Within r2SCAN, Cd3Zn12CoSe16 in I-43m (remark: the magnetic order is undecided) is found to have a magnetic moment per formula unit of 3.00 μB.

NdRu2O5 in Pnma was studied in HSE06 (remark: 4f moments left out), where its magnetic moment per formula unit equals 0.00 μB.

MgPtIn in Pnma was studied in r2SCAN, where its magnetic moment per formula unit equals 0.00 μB.

Within r²SCAN+rVV10, Na2PdS2 in C2/m is found to have a magnetic moment per formula unit of 0.00 μB.

Within AM05, PbRuS4 in Cmmm is found to have a magnetic moment per formula unit of 0.00 μB.

Within PBEsol, TcOsAl2 in P4/nmm is found to have a magnetic moment per formula unit of 0.00 μB.

Within vdW-DF2, CrGaS3 in Cmc21 (remark: another spin order may be lower) is found to have a magnetic moment per formula unit of 3.0 μB.

Within r²SCAN+rVV10, Ti4NbIn3 in P4/mmm is found to have a magnetic moment per formula unit of 0.00 μB.

Within HSE06, RbRe2O6 in Fd-3m is found to have a magnetic moment per formula unit of 3.00 μB.

Within r²SCAN+rVV10, C24H30Co2N4O16 in P-1 is found to have a magnetic moment per formula unit of 0.00 μB.

Within OFR2, hexagonal Pd2Ge is found to have a magnetic moment per formula unit of 0.00 μB.

Within r²SCAN+U, BaNiInO4 in P21/c (remark: the magnetic order is undecided) is found to have a magnetic moment per formula unit of 1.00 μB.